Formula & Space group & Method & Result \\
\hline
Mg24ZnNi7O32 & Pm-3m & r²SCAN+U & cell volume V (64 atoms) 592.0 Å³ \\
PbTi$_{2}$NbO$_{6}$ & R32 & PBE & cell volume V (hexagonal axes) 359.8 Å³; number of atoms in the cell 30; volume per atom 11.99 Å³ \\
Ti4CN3 & P2/m & HSE06 & cell volume V 75.98 Å³; number of formula units Z 1 \\
GaAlBi$_{2}$ & Pmm2 & BEEF-vdW & cell volume V 411.7 Å³; number of formula units Z 3 \\